DFT results

At the r2SCAN level, Hf2ZnN [R-3m] shows a mean Bader charge (Hf) of 1.57 e, a mean Bader charge (Zn) of -1.15 e and a mean Bader charge (N) of -2.00 e.

According to r2SCAN, tetragonal LaTiNbGe₂ [I4̄m2] has a mean Bader charge (La) of 1.48 e, a mean Bader charge (Ti) of 1.09 e, a mean Bader charge (Nb) of 0.35 e and a mean Bader charge (Ge) of -1.46 e.